Tl5In3C6 in Pm was studied in PET-MAD-S 1.6 (machine-learned potential), where its cell volume V equals 258.9 Å³ and its number of atoms in the cell equals 14.
Within PW91, cooperite (PtS) is found to have a cell volume V of 76.19 Å³ and a number of formula units Z of 2.
ZrNbV2Ge2 in P4mm, #99 was studied in PET-OMAD-S (machine-learned potential), where its cell volume V equals 94.31 Å³ and its number of atoms in the cell equals 6.
MgCu2SiO3Se in Cm was studied in PBEsol, where its cell volume V equals 224.4 Å³ and its number of formula units Z equals 2.
ReOs3B in P63mc was studied in r2SCAN, where its cell volume V (10 atoms) equals 126.7 Å³ and its volume per atom equals 12.67 Å³.
CdAg2ZrS4 in I-4 was studied in r²SCAN+rVV10, where its cell volume V equals 388.4 Å³ and its number of formula units Z equals 2.
Cu3PdNbS4 in P-43m, #215 was studied in PBE, where its cell volume V (Z = 1) equals 167.1 Å³ and its volume per atom equals 18.57 Å³.
tetragonal BiOCl in P4/nmm was studied in PET-OMat-S+D3(BJ) (machine-learned potential), where its cell volume V (6 atoms) equals 111.7 Å³ and its volume per atom equals 18.62 Å³.
Within PBE+D4, In3PAsSb in Cm, #8 is found to have a cell volume V of 356.3 Å³ and a number of atoms in the cell of 12.
Within r²SCAN+rVV10, NaPb6Sn in P4/mmm, #123 is found to have a cell volume V (Z = 1) of 233.7 Å³.
Within r2SCAN, LaPt9In2 in R-3m is found to have a cell volume V (hexagonal axes) of 657.4 Å³ and a number of atoms in the cell of 36.
Within LDA, ordered In0.5Al1.5O3 in C2/m, #12 is found to have a cell volume V of 210.0 Å³, a number of atoms in the cell of 20 and a volume per atom of 10.50 Å³.
Within PET-OMat-S (machine-learned potential), V5Ni in P2/m is found to have a cell volume V (6 atoms) of 77.77 Å³.
AuTaWO6 in C2221, #20 was studied in r2SCAN, where its cell volume V equals 491.0 Å³, its number of atoms in the cell equals 36 and its volume per atom equals 13.64 Å³.
TaVP2 in P4/mmm was studied in r2SCAN (remark: not the ground state; doubtful), where its cell volume V (4 atoms) equals 63.48 Å³ and its volume per atom equals 15.87 Å³.
Within PBEsol, Pb2TiFeO6 in P4/mmm, #123 is found to have a cell volume V of 115.9 Å³ and a number of atoms in the cell of 10.
ThC in P63/mmc, #194 was studied in r2SCAN, where its cell volume V (Z = 2) equals 75.96 Å³ and its volume per atom equals 18.99 Å³.
MgTa2O6 in P42/mnm, #136 was studied in r²SCAN+D3, where its cell volume V equals 203.6 Å³ and its number of formula units Z equals 2.
Within r²SCAN+rVV10, Sr3WN4 in P-421c, #114 is found to have a cell volume V of 273.3 Å³ and a number of atoms in the cell of 16.
CsCl-type CsI was studied in PBEsol, where its cell volume V equals 91.35 Å³ and its number of formula units Z equals 1.
Within LDA, simple cubic Bi is found to have a cell volume V of 32.72 Å³ and a number of atoms in the cell of 1.
SrMg2Ge in P63/mmc, #194 was studied in r2SCAN, where its cell volume V (8 atoms) equals 210.7 Å³.
Within r2SCAN, CaLuRh2 in P4/mmm, #123 is found to have a cell volume V (4 atoms) of 76.46 Å³.
Within PBEsol, Ta5NbC3 in P31m, #157 is found to have a cell volume V (Z = 1) of 122.8 Å³.